DFT results

Within r2SCAN, Sm3Y3MoTe2 (P-62m) is found to have a unit cell volume (Z = 1) of 257.4 Å³.
Within optB88-vdW, anti-litharge copper(I) iodide is found to have a unit cell volume of 107.6 Å³ and a number of formula units Z of 2.
Sc3Sb2Te (P-3m1) was studied in PBEsol, where its unit cell volume (6 atoms) equals 146.9 Å³.
NbO$_{10}$Sb$_{2}$Ta (Amm2) was studied in HSE06, where its unit cell volume equals 470.7 Å³, its number of atoms in the cell equals 28 and its volume per atom equals 16.81 Å³.